Calculations on trigonal ZrCo2P2 in No. 164 with MACE-MPA-0 (machine-learned potential) yield a conventional cell volume of 70.50 Å³, a number of atoms in the cell of 5 and a volume per atom of 14.10 Å³.

Calculations on tetragonal Bi in No. 88 with r2SCAN+rVV10 yield a conventional cell volume (16 atoms) of 592.6 Å³.

Calculations on tetragonal Sc2Al2As3N in No. 139 with DFT (r2SCAN) yield a conventional cell volume (16 atoms) of 280.3 Å³.

Calculations on tetragonal Sc2BiSe in No. 141 with DFT (r2SCAN) yield a conventional cell volume of 382.1 Å³ and a number of formula units Z of 4.